formula	symmetry	system	method	remark	result	measured
CdSiAsP	No. 9	point defect O_{As}, in the growth that favours it most	r2SCAN with HSE06 band edges	-	formation energy E_f of the defect with charge +1 for a Fermi level at the top of the valence band 1.44 eV; formation energy E_f of the defect with charge 0 for a Fermi level at the top of the valence band 2.78 eV; formation energy E_f of the defect with charge -1 for a Fermi level at the top of the valence band 3.81 eV; formation energy E_f of the defect with charge -2 for a Fermi level at the top of the valence band 5.86 eV; formation energy E_f of the defect with charge -3 for a Fermi level at the top of the valence band 7.67 eV	-
HfZrO	No. 156	-	DFT (r2SCAN)	-	lowest zone-centre optic mode frequency (negative when imaginary) 111.0 cm-1	-
Hf2ZrSe6	No. 148	-	HSE06+D3	-	average volume per atom 25.7 A^3/atom	-
beta-cesium monoantimonide	-	-	r2SCAN+rVV10	-	mean atoms-in-molecules (AIM) basin volume for Cs 41.9 Å3; mean atoms-in-molecules (AIM) basin volume for Sb 48.8 Å3	-
ThIrGa	No. 189	(21-31) surface plane	DFT (r2SCAN)	-	surface energy σ 1.48 J m⁻²	-
Sr2ScBiSn2O9	No. 65	-	MS2	-	hole effective mass m_h* harmonically averaged over directions 1.383 m_e	-
BiGe4Te5	Immm	-	r2SCAN+rVV10	metallic, and in good metals electrons carry most of the heat	bulk modulus divided by modulus of rigidity 3.44; longitudinal sound velocity 3.23 km s⁻¹; shear-wave speed c_s 1.48 km s⁻¹; Debye-averaged speed of sound 1.67 km s⁻¹; Debye temp. 164 K; minimum phonon thermal conductivity 0.38 W/m-K	-
In5Sn2Bi5	No. 12	-	r2SCAN+rVV10	-	B_0 46 GPa	-
CaY2Te3	No. 164	-	r2SCAN+rVV10	-	mean atoms-in-molecules (AIM) basin volume for Ca 14.6 Å3; mean atoms-in-molecules (AIM) basin volume for Y 17.4 Å3; mean atoms-in-molecules (AIM) basin volume for Te 43.1 Å3	-
BaAgZnGa2	No. 119	-	DFT (r2SCAN)	-	V_zz(Zn) 0.08 ×10²¹ V/m²; asymmetry parameter of the electric field gradient at Zn 0.00; magnitude of the Zn quadrupole coupling constant 0.250 MHz; frequency of the uppermost Zn NQR line 0.075 MHz; V_zz(Ga) -2.14 ×10²¹ V/m²; asymmetry parameter of the electric field gradient at Ga 0.19	-
Fr5NpO6	No. 12	-	hybrid DFT (HSE06)	-	theoretical minimum vertical gap between the valence and conduction bands 3.20 eV; theoretical band gap in the presence of spin-orbit coupling 2.81 eV; theoretical smallest direct gap including spin–orbit coupling (SOC) 2.84 eV	-
MgCl2 (0001) covered by SiO2 (101) [P41212]	-	-	r2SCAN+rVV10 with HSE06 band edges	-	valence band offset of SiO2 with respect to MgCl2 -0.226 eV; conduction band offset of SiO2 with respect to MgCl2 0.328 eV	-
amorphous Zr79Si21	-	-	DFT (r2SCAN)	a learned potential made the glass	constant-volume specific heat (harmonic approximation, 500 K) 0.312 J/g·K; constant-volume specific heat (harmonic approximation, 600 K) 0.315 J/g·K	-
HgZnSTe	No. 24	+1.5% uniaxial strain along [001]	vdW-DF3-opt2	-	E_strain 0.522 meV per atom; σ_uniaxial (tensile > 0) 0.467 GPa	-
Mg2SeTe	No. 122	+1.5% biaxial strain in the (100) plane	DFT (r2SCAN)	-	lowest zone-centre optic mode frequency (negative when imaginary) 67.86 cm-1; average lattice thermal conductivity at 300 K 11.35 W/m-K; in-plane (⊥ c) lattice thermal conductivity at 300 K 11.49 W/m-K; phonon thermal conductivity along the c-axis at 300 K 11.05 W/m-K; average κ_L at 300 K (isotopically pure) 11.92 W/m-K	-
low quartz (silicon dioxide)	-	N_{O}-Sn_{Si} associate	hybrid DFT (HSE06)	-	E_b (neutral pair from neutral constituents, positive = bound) 0.31 eV	-
ZnGeTeO6	P312	-	DFT (r2SCAN)	-	elastic stiffness C11 335 GPa; elastic stiffness C12 156 GPa; elastic stiffness C13 74.5 GPa; elastic stiffness C33 192 GPa; elastic stiffness C44 44.2 GPa; elastic stiffness C15 12.4 GPa	-
Ag2InGeSe4	No. 31	-	r2SCAN+rVV10	-	G-modulus 12.5 GPa; E-modulus 34.5 GPa; ν 0.38; volumetric mass density 5.62 g/cm3; bulk modulus (K) 44.6 GPa; universal anisotropy index (5G_V/G_R + K_V/K_R − 6) 0.71	-
Al4C3 (0001) with an In (101) overlayer, lattice match 2	-	-	r2SCAN+rVV10	-	closest atomic contact across the interface 2.71 Å; interface dipole 1.02 eV	-
NiAl (nickel monoaluminide)	No. 12	-	DFT (r2SCAN)	-	volume-normalised absorption cross-section of a small spherical particle in water over 400–700 nm 23 μm²/μm³; volume-normalised absorption cross-section of a small spherical particle in water over 700–1350 nm 6.0 μm²/μm³	-
Sc3Te2Se2	No. 12	-	r2SCAN-L	doubtful: it includes the strain energy of another functional's geometry	formation energy -1.61 eV per atom	-
Be2MgHgSe4	No. 82	-	DFT (r2SCAN)	-	lowest zone-centre optic mode frequency (negative when imaginary) 56.67 cm-1; average electronic part of the relative permittivity 6.356; zero-frequency electronic refractive index (directional average) 2.521; signed birefringence (n_ε − n_ω) -0.130	-
ZnAl4O7	No. 15	-	DFT (r2SCAN)	-	convex hull distance ΔE_hull 88 meV per atom; cohesive energy 5.96 eV per atom; volumetric mass density 3.48 g/cm3	-
Mo4InB2P	No. 187	-	DFT-PBEsol	-	lowest zone-centre optic mode frequency (negative when imaginary) 78.07 cm-1; e-ph resistivity at 300 K (I ∥ ab) 21.01 uOhm cm; 300 K lattice-scattering resistivity along c 100.1 uOhm cm; λ_ep 0.560; electron MFP at 300 K 4.633 nm	-
c-silicon	-	-	hybrid DFT (HSE06)	-	theoretical energy band gap 1.13 eV	band gap 1.11 eV (298 K)
Pd3PtSe4	P42/m	-	DFT (r2SCAN)	-	bulk modulus divided by modulus of rigidity 3.68; longitudinal sound velocity 4.08 km s⁻¹; shear-wave speed c_s 1.82 km s⁻¹; Debye-averaged speed of sound 2.06 km s⁻¹; Debye temp. 225 K; minimum phonon thermal conductivity 0.58 W/m-K	-
baddeleyite (zirconium dioxide)	-	Nb_{Zr}-V_{Zr} associate	PBE0	the host may rearrange around Nb_Zr–v_Zr(0); the host may rearrange around v_Zr(-1); v_Zr can rearrange into a lower defect	E_b (Nb_{Zr}^+1 + V_{Zr}^-1 ⇌ (Nb_{Zr}-V_{Zr})^0, positive = bound) 0.57 eV	-
PdAg3N	No. 221	-	hybrid DFT (HSE06)	-	B_0 113 GPa	-
Ca2Cu	No. 12	-	DFT (r2SCAN)	-	formation energy -0.06 eV per atom	-
ScRu2Si	P4/mmm	-	DFT (r2SCAN)	-	magnitude of the Ru quadrupole coupling constant 54.3 MHz; frequency of the uppermost Ru NQR line 16.2 MHz; V_zz(Si) 2.70 ×10²¹ V/m²; asymmetry parameter of the electric field gradient at Si 0.00	-
Ru2VO5	C2/c	-	r2SCAN+U	-	largest site-resolved magnetic moment 1.09 μB; net magnetization 0.14 T; magnitude of the spin polarisation P at the Fermi energy 89 %; min(E_non-FM) − E_FM 12 meV per magnetic atom	-
CeIrSn3	No. 107	on the lattice of CeIrGe3	HISS	-	DOS within ~0.2 eV of E_F 0.213 states/eV per atom; near-E_F spin polarization -1.80 %; highest spin magnetic moment among all atomic sites 0.995 μB	-